Simulation summary

wurtzite BAs (P63mc) by PET-OMat-S (machine-learned potential) => mean κ_lat (T = 300 K) 837.1 W/(m·K), lattice thermal conductivity perpendicular to the c axis at 300 K 892.6 W/(m·K), κL along the c axis at 300 K 726.2 W/(m·K), Tr(κL)/3 at 300 K with zero isotopic mass variance 940.9 W/(m·K); vs measured: BAs (F-43m): thermal conductivity = 1000 W/(m K); BAs (zincblende, F-43m): thermal conductivity = 1180 W/(m K) (single crystal, 298 K, isotopically pure 11B, highest of many spots, time-domain thermoreflectance), thermal conductivity = 1300 W/(m K) (single crystal, 298 K)